| Compound | Symmetry | Functional | Remark | Magnetic moment per formula unit [μB] |
|---|---|---|---|---|
| Li3V3NbO8 | C2/m, #12 | PBE+U | another spin order may be lower | 2.51 |
| WIr2B6 | Cmcm, #63 | r²SCAN | - | 0.00 |
| BaAl9Bi2Sb7Te | R3m, #160 | r2SCANh | - | 0.00 |
| ScAlSi | Cmmm | r²SCAN | - | 0.00 |
| Mn4Te3Se | R-3m, #166 | PBE | - | 0.00 |
| Co4RhNi | P-6m2, #187 | PBEsol | another spin order may be lower | 7.85 |
| Cd4Tl3 | R-3m | r²SCAN | - | 0.00 |
| NiPd3Au4 | I4/mmm | r²SCAN | - | 0.00 |
| CsMo2Se2 | P-6m2, #187 | r²SCAN | - | 0.00 |
| YbSbO4 | P2/c, #13 | r²SCAN | - | 0.00 |
| Cs2MgGe4 | Cmcm | r²SCAN | - | 0.00 |
| Ru2NbSn | I4/mmm | r²SCAN | - | 0.00 |
| YMo3O6 | P-1, #2 | r²SCAN | - | 0.00 |
| CaCd4Te5 | P3m1, #156 | PBEsol | - | 0.00 |
| Co2AgAl2 | R-3m, #166 | LDA | another spin order may be lower | 2.19 |
| Co2TiAl | P4/mmm | r²SCAN | another spin order may be lower | 1.01 |
| CaZrBi | I4/mmm, #139 | r2SCAN+rVV10 | - | 0.00 |
| CrNiAl2 | P4/mmm, #123 | r²SCAN | other calculations of this phase find no net moment | 2.48 |
| Pt4CoNi | P4/nmm, #129 | optB88-vdW+SOC | another spin order may be lower | 3.59 |
| VF2 | P42/mnm, #136 | r2SCAN+U | - | 0.00 |
| Tm2In | P63/mmc, #194 | HISS | doubtful: the cells may be in different spin or electronic states, so their differences needn't come from the stated change | 2.8 |
| FeScF6 | R-3, #148 | r2SCAN+U | - | 0.00 |
| Gd2ZnS4 | Fd-3m, #227 | PBE | - | 0.00 |
| MgZnV2O6 | Cm, #8 | r2SCAN+U | - | 2.0 |